Computed values

| compound | space group | theory | remark | result |
|---|---|---|---|---|
| monoclinic HfO2 | P21/c | PBE | - | unit cell volume (12 atoms) 142.0 Å³ |
| TlSrNpBr6 | P-31c | r2SCAN+rVV10 | - | conventional cell volume 690.5 Å³; number of atoms in the cell 18 |
| strontium tin selenide SrSn2Se4 | Fdd2 | AM05 | it relaxed far from the starting structure | conventional cell volume (Z = 32) 6740 Å³; volume per atom 30.09 Å³ |
| NiZn2Cu5 | Pmmm | PET-OMat-S (machine-learned potential) | - | conventional cell volume 97.44 Å³; number of formula units Z 1; volume per atom 12.18 Å³ |
| α-Sn | Fd-3m | r2SCAN | - | volume of the unit cell (8 atoms) 283.4 Å³ |
| copper platinum molybdenum sulfide CuPtMo2S6 | C2/m | r2SCAN+rVV10 | - | unit cell volume 2782 Å³; number of atoms in the cell 160 |
| intermetallic Er3Pt | Pnma | r2SCAN | - | conventional cell volume (Z = 4) 422.1 Å³ |
| Ta2O5 | Pmm2 | PBEsol | - | cell volume (Z = 2) 173.5 Å³ |